Calculated properties

* CsTa16C8P4Se8(0001) surface in P3m1: r2SCAN r²SCAN adsorption energy of O 2.24 eV